CoNiSi4 in P4/mmm was studied in PBEsol, where its unit-cell volume (Z = 1) equals 75.87 Å³.
Li2MnNb2O5 in R3m was studied in r2SCAN+U, where its unit-cell volume (hexagonal axes) equals 301.8 Å³ and its number of atoms in the cell equals 30.
Within r2SCAN, orthorhombic caesium permanganate in Pnma is found to have a unit-cell volume (24 atoms) of 461.2 Å³.
Within PBEsol, Sc3Ru in I-42m is found to have a unit-cell volume (32 atoms) of 641.6 Å³.
Within PET-OMAD-S (machine-learned potential), CuAlS2 in P42/m is found to have a unit-cell volume of 179.8 Å³, a number of atoms in the cell of 8 and a volume per atom of 22.48 Å³.
Within r2SCAN, Ba8RuTa15O48 in P312 is found to have a unit-cell volume (Z = 1) of 1124 Å³.
Within HSE06, B2 barium monotelluride is found to have a unit-cell volume of 75.36 Å³ and a number of formula units Z of 1.
delta3-molybdenum mononitride was studied in MS2, where its unit-cell volume equals 159.0 Å³ and its number of atoms in the cell equals 16.
Within r2SCAN, Na6(PO4)2·H2O in C2/c is found to have a unit-cell volume (Z = 4) of 845.1 Å³.
Lu2YScC3 in P222_1 was studied in r2SCAN+rVV10, where its unit-cell volume (Z = 4) equals 435.7 Å³ and its volume per atom equals 15.56 Å³.
ZrCo2As2 in I4/mmm was studied in HSE06, where its unit-cell volume (10 atoms) equals 143.8 Å³.
Within MACE-MPA-0 (machine-learned potential), VWC2 in Pmm2 is found to have a unit-cell volume of 39.34 Å³ and a number of atoms in the cell of 4.
Ca2NiN2 in C2/m was studied in PET-OMat-S (machine-learned potential), where its unit-cell volume equals 307.6 Å³ and its number of formula units Z equals 4.
Within rVV10, Lu5Si3 in P6_3/mcm is found to have a unit-cell volume of 361.0 Å³ and a number of atoms in the cell of 16.
Within PBE+U, Sr3MnAlO6 in C2/c is found to have a unit-cell volume of 613.8 Å³ and a number of atoms in the cell of 44.
Within r2SCAN+rVV10, Mo4Te3 in C2/m is found to have a unit-cell volume of 610.4 Å³, a number of atoms in the cell of 28 and a volume per atom of 21.80 Å³.
LiLu2O3(OH) in R3m was studied in PBE0, where its unit-cell volume (hexagonal axes) equals 273.1 Å³, its number of atoms in the cell equals 24 and its volume per atom equals 11.38 Å³.
Within r2SCAN, NbCo3NiAg in Cc (remark: doubtful) is found to have a unit-cell volume (Z = 4) of 306.3 Å³ and a volume per atom of 12.76 Å³.
NaSb in P21/c was studied in PBE, where its unit-cell volume (16 atoms) equals 485.8 Å³.
Within r2SCAN, AsPO4 in Cm is found to have a unit-cell volume of 156.8 Å³ and a number of formula units Z of 2.
Within r2SCAN, VAu2 in Cmcm (remark: doubtful) is found to have a unit-cell volume of 200.5 Å³, a number of formula units Z of 4 and a volume per atom of 16.70 Å³.
BaGa2PbO6 in R-3 was studied in B1WC, where its unit-cell volume (hexagonal axes, Z = 3) equals 457.6 Å³.
Within GFN1-xTB (tight binding), Al3PAs2 in P3m1 is found to have a unit-cell volume (12 atoms) of 258.0 Å³ and a volume per atom of 21.50 Å³.
high quartz (silicon(IV) oxide) was studied in PBE, where its unit-cell volume (Z = 3) equals 128.0 Å³.